First-principles data

Sn₄AsSe₆ (#9) by r2SCAN+rVV10 => distance between the nearest arsenic and selenium atoms 2.38 Å, distance between the nearest tin and selenium atoms 2.66 Å
RbMgVI₆ (#5) by r2SCAN+U+rVV10 => distance between the nearest vanadium and iodine atoms 2.76 Å, distance between the nearest magnesium and iodine atoms 2.89 Å, distance between the nearest rubidium and iodine atoms 3.57 Å
Ba₃Fe₂TcO₉ (#164) by r2SCAN+U => distance between the nearest technetium and oxygen atoms 1.93 Å, distance between the nearest iron and oxygen atoms 1.94 Å, distance between the nearest barium and oxygen atoms 2.83 Å
TiNb₃Mo₄ (#47) by r²SCAN => distance between the nearest niobium and molybdenum atoms 2.74 Å, distance between the nearest titanium and molybdenum atoms 2.77 Å
Ca₂Ni₄InSn₃ (#115) by r²SCAN => distance between the nearest nickel and tin atoms 2.49 Å, distance between the nearest nickel and indium atoms 2.58 Å, distance between the nearest calcium and nickel atoms 3.28 Å
CdInPSe (#160) by r2SCAN+rVV10 => distance between the nearest cadmium and phosphorus atoms 2.53 Å, distance between the nearest indium and phosphorus atoms 2.55 Å, distance between the nearest indium and selenium atoms 2.64 Å
3R-copper(I) chromite by r2SCAN+U => distance between the nearest copper and oxygen atoms 1.84 Å, distance between the nearest chromium and oxygen atoms 1.99 Å
LiPuIr (#129) by r²SCAN => shortest Li–Li bond length 2.75 Å, distance between the nearest plutonium and iridium atoms 2.80 Å